Tc4GeSi (P4/mmm, No. 123) by r2SCAN with the coupling to phonons => electronic heat capacity coefficient γel (r2SCAN functional) 9.25 mJ/(mol K²)
TiWS2Se2 (P-3m1), -0.5% biaxial strain in the (0001) plane by GFN1-xTB (tight binding) (remark: doubtful: it relaxed to a cell whose proportions differ from the given one's by over 8%) => N(E) within ~0.4 eV of EF 0.610 states/eV per atom, elastic strain energy 0.412 meV atom⁻¹, avg. in-plane stress (+ = tension) -0.886 GPa
La5Sb4Te (Immm, No. 71) by r2SCAN+rVV10 => ρλ figure of merit along the worst transport axis 48.9 ×10⁻¹⁶ Ω m²
Bi5AgBa8(100) slab (I-4, No. 82), terminated by half a plane of Ba, with Bi beneath and, on the other side, terminated by half a plane of Ba, with AgBi beneath by r2SCAN+rVV10 => mean E_surf 0.56 J/m^2, average of the principal surface stresses (mean of both faces, tension positive) 0.1 N/m
In3SbS6 (P2_1/m, No. 11) by r2SCAN+SOC => Seebeck coefficient at zero doping and 900 K with 1/τ(E) ∝ DOS(E) -793 μV/K
BaPbTeO6 (P312) by r²SCAN => electron density-of-states effective mass 0.50 m_e, conduction band effective density of states Nc at 300 K 8.9e+18 cm^-3, ΔE to next CB 2.65 eV, effective mass (holes) 7.4 m_e, density-of-states mass md* for holes 15 m_e, hole effective density of states (Nv) at 300 K 1.5e+21 cm^-3
1T-RhTe2 by r²SCAN => plasma frequency along the a axis 5.4 eV, plasma energy along the c axis 3.9 eV
Rh2CoMo (Cmcm, No. 63) by r²SCAN => shear modulus 122 GPa, E-modulus 316 GPa, Poisson's coefficient ν 0.30, volumetric mass density 11.2 g/cm3, hydrostatic bulk modulus 259 GPa, AU 0.22
AgMoZr2 (P4/mmm, No. 123) by MACE-MPA-0 (machine-learned potential) => volume per atom 19.5 Å3/atom
AlCo2Pr2 (Immm, No. 71) by r²SCAN => magnetic moment at the praseodymium sites with 4f moments omitted -0.10 Bohr magnetons, magnetic moment at the cobalt sites with 4f moments omitted 1.53 Bohr magnetons
CoLaGe (P4/nmm, No. 129), double counting: fixed, kelvin: 600 by PBEsol+DMFT at 600 K with a fixed double counting => magnetic-ion contribution to the states at the poorer edge of the DMFT gap (0 if there is no gap or a wide band sets it) 0.00 %
Li4GeS4 (Pnma, No. 62) by r²SCAN => energy separation ΔE to the next valence band 0.00 eV
MnCd2O4 (Pbam, No. 55) by r2SCAN+U (remark: the magnetic order is undecided) => maximum atomic magnetic moment μ_max 2.72 Bohr magnetons, Js 0.44 T, E(lowest non-FM order) − E(FM) 0.0 meV per magnetic atom
NiSr2H5(100) slab (I4mm, No. 107), film thickness 10.3 Å by r²SCAN => surface energy σ 0.78 J/m^2
Mn3Rh4Ge (I4/mmm) by r²SCAN => free-carrier plasma energy without interband screening 3.84 eV, lowest of the three principal unscreened plasma energies 3.56 eV, lowest bulk plasmon energy 17.61 eV, solar absorptance at zero transmittance 46 %, daylight transmission at 10 nm thickness 25 %, width of the hyperbolic frequency range 0.00 eV
PdCo2Ti8Sb4 (I-42m, No. 121) by r²SCAN => absolute local spin moment on Ti including SOC 0.34 Bohr magnetons